Formula & Symmetry & Method & Result \\
\hline
ScAuMgO$_{3}$ & No. 166 & DFT-r2SCAN & unit cell volume (hexagonal axes, Z = 6) 471.6 Å³ \\
FeNi4Pt3 & Immm & DFT-r2SCAN & unit cell volume (16 atoms) 203.2 Å³ \\
half-Heusler SnAuSc & - & DFT-r2SCAN & unit cell volume 270.1 Å³; number of atoms in the cell 12 \\
SnF$_{2}$ & No. 225 & PET-OMAD-S (machine-learned potential) & unit cell volume 195.2 Å³; number of atoms in the cell 12; volume per atom 16.27 Å³ \\
ordered Hf$_{0.5}$Zr$_{0.5}$O$_{2}$ & No. 65 & DFT-HSE06 & unit cell volume (12 atoms) 150.9 Å³ \\
ZnCd$_{2}$Te$_{3}$ & No. 156 & MACE-MPA-0 (machine-learned potential) & unit cell volume (6 atoms) 206.4 Å³ \\
Zr$_{8}$Mo$_{4}$O$_{48}$AsP$_{7}$ & No. 1 & DFT-HSE06 & unit cell volume 1085 Å³; number of formula units Z 1; volume per atom 15.96 Å³ \\
MnCaF$_{6}$ & No. 166 & DFT-PBEsol & unit cell volume (hexagonal axes, Z = 3) 275.5 Å³ \\